Simulation summary

When MnFeF5 (space group C2221) (transition: Néel) is calculated with r2SCAN+U fit to orders, Monte Carlo, the T_N from exchange constants fitted to spin-configuration energies is 177 K.
When La2AlAs (space group No. 63) is calculated with DFT-r2SCAN, the volume per atom is 31 Å^3/atom.
We ran HSE06@PBE on the beta-digallium triselenide (010) surface (11.7 Å thick layer) and found that its calculated energy gap is 2.1 eV. Experimentally, bulk Ga2Se3 (β, Cc) has a band gap of 1.96 eV (300 K, indirect, electroabsorption).
When FeCr2O7 (space group P1) is calculated with r2SCAN+U, the density is 3.03 g/cc and the DOS at EF is 0.11 per eV per atom.
We ran phonons alone in r2SCAN, at 300 K on NbPS (space group Immm) and found that its electron MFP at 300 K from r²SCAN is 3.2 nm.
When lithium calcium aluminum fluoride (LiCAF) (temperature: 300) is calculated with DFT-r2SCAN, the fractional four-phonon contribution to the inverse lifetime of heat-carrying phonons at 300 K from Boltzmann transport theory at the r2SCAN level is 8 % and the phonon MFP at 50% of cumulative κL at 300 K from the Boltzmann transport equation with r2SCAN is 23.5 nm.
When CaPdAs (space group Pnma) is calculated with DFT-r2SCAN, the density is 6.23 g/cc, the formation energy ΔEcp relative to the most competing phases is 13 meV/atom, the cohesive energy is 4.06 eV/atom and the DOS at EF is 0.46 per eV per atom.
When UNiSbN (space group No. 129) is calculated with r2SCAN+rVV10, the largest local moment is 1.41 μ_B, the μ_0M_s is 0.00 T, the absolute DOS spin polarization at EF is 0.0 % and the ferromagnetic stabilization energy relative to the lowest competing magnetic order is -16 meV per magnetic atom.